First-principles data

## norsethite barium magnesium carbonate in No. 167, n-type conduction
HSE06+SOC results
Seebeck coefficient at 300 K (doping 1e+18 per cm³): -495 μV/K
Seebeck coefficient at 300 K (doping 1e+19 per cm³): -300 μV/K
Seebeck coefficient at 300 K (doping 1e+20 per cm³): -134 μV/K
Seebeck coefficient at 300 K (doping 1e+21 per cm³): -44 μV/K

## F$_8$Ge$_2$Hf in No. 12, p-type carriers
HSE06+SOC results
Seebeck coefficient at 300 K (doping 1e+18 per cm³): 714 μV/K
Seebeck coefficient at 300 K (doping 1e+19 per cm³): 516 μV/K
Seebeck coefficient at 300 K (doping 1e+20 per cm³): 320 μV/K
Seebeck coefficient at 300 K (doping 1e+21 per cm³): 142 μV/K